Simulation summary

We ran GGA-PBEsol on L21 CeAu2In and found that its unit-cell volume (16 atoms) is 343.0 Å³ and its volume per atom is 21.44 Å³. When ordered VSe0.75S1.25 (space group Cm) is calculated with HSE06+D3(BJ) (remark: doubtful), the unit-cell volume is 421.2 Å³, the number of atoms in the cell is 24 and the volume per atom is 17.55 Å³. When TlTi6O4N4 (space group P-1) is calculated with r²SCAN, the unit-cell volume (30 atoms) is 356.7 Å³. We ran EAM (force field) on MgNi2Al (space group P63/mmc) and found that its unit-cell volume is 130.5 Å³ and its number of formula units Z is 2. We ran optB88-vdW on TaZr3C2N2 (space group Cmmm) and found that its unit-cell volume is 192.9 Å³ and its number of formula units Z is 2. When HfAgF6 (space group Fm-3m) is calculated with GGA-PBEsol, the unit-cell volume (32 atoms) is 581.7 Å³. When Hf2CN (space group R-3m) is calculated with MACE-MPA-0 (machine-learned potential), the unit-cell volume (hexagonal axes, Z = 3) is 143.5 Å³ and the volume per atom is 11.96 Å³. We ran SevenNet-l3i5 (machine-learned potential) on HfGe2SiO8 (space group Pmmm) and found that its unit-cell volume is 122.0 Å³, its number of formula units Z is 1 and its volume per atom is 10.17 Å³. When Mo5As4 (space group I4/m) is calculated with CHGNet 0.3.0 (machine-learned potential), the unit-cell volume (18 atoms) is 317.1 Å³. We ran GGA-PBEsol on SnZn5Se5Te (space group P3m1) and found that its unit-cell volume is 286.8 Å³ and its number of atoms in the cell is 12. We ran optB86b-vdW on SbTeBr (space group P3m1) and found that its unit-cell volume is 98.82 Å³, its number of formula units Z is 1 and its volume per atom is 32.94 Å³. When rock-salt RbBr (space group Fm-3m) is calculated with r²SCAN, the unit-cell volume is 332.3 Å³, the number of atoms in the cell is 8 and the volume per atom is 41.54 Å³. We ran WC on Al2Ir (space group P4/mmm) and found that its unit-cell volume is 50.87 Å³ and its number of formula units Z is 1. We ran r²SCAN on PbB2ZrS3O3 (space group P1) and found that its unit-cell volume (10 atoms) is 173.2 Å³ and its volume per atom is 17.32 Å³. We ran LDA on Pt2CuIn (space group P4/mmm) and found that its unit-cell volume (4 atoms) is 58.94 Å³. When thallium tetrafluoroaluminate (space group P4/mmm) is calculated with PET-MAD-S 1.6 (machine-learned potential), the unit-cell volume (6 atoms) is 83.61 Å³ and the volume per atom is 13.94 Å³.